Task: estimate the DFT (r2SCAN) result for half-Heusler MgCuBi [F-43m].
Answer: unit cell volume (12 atoms) 257.5 Å³

Q: What does hybrid DFT (HSE06) give for rock-salt CaSe [Fm-3m]?
A: The unit cell volume is 210.0 Å³ and the number of formula units Z is 4.

Task: estimate the r2SCAN+U result for Ba2V2O7 [P-1].
Answer: unit cell volume 721.6 Å³, number of atoms in the cell 44 and volume per atom 16.40 Å³

Q: What does DFT (r2SCAN) give for ReMnAl2 [P4mm]?
A: The unit cell volume (4 atoms) is 54.36 Å³.

Task: estimate the DFT (r2SCAN) result for Y6NbSe12 [R-3].
Answer: unit cell volume (hexagonal axes, Z = 3) 1528 Å³

Q: What does DFT (r2SCAN) give for CeFeB4 [Cmmm]?
A: The unit cell volume (24 atoms) is 241.2 Å³ and the volume per atom is 10.05 Å³.

Q: What does DFT (PBEsol) give for Al7P4SbAs2 [P1]?
A: The unit cell volume is 311.1 Å³ and the number of atoms in the cell is 14.

Q: What does DFT (r2SCAN) give for RePt8 [I4/mmm]?
A: The unit cell volume (Z = 2) is 273.5 Å³.

Q: What does DFT (r2SCAN) give for Pb2SeTe [P4/nmm]?
A: The unit cell volume is 258.1 Å³, the number of formula units Z is 2 and the volume per atom is 32.26 Å³.

Q: What does DFT (r2SCAN) give for Mg2PbSnP4 [I-4]?
A: The unit cell volume (16 atoms) is 410.9 Å³ and the volume per atom is 25.68 Å³.

Task: estimate the DFT (r2SCAN) result for La2Pt3SnGe4 [P-4m2].
Answer: unit cell volume 204.5 Å³, number of atoms in the cell 10 and volume per atom 20.45 Å³

Q: What does PBE+U give for NaAgNi2O3 [P212121]?
A: The unit cell volume is 374.4 Å³, the number of atoms in the cell is 28 and the volume per atom is 13.37 Å³.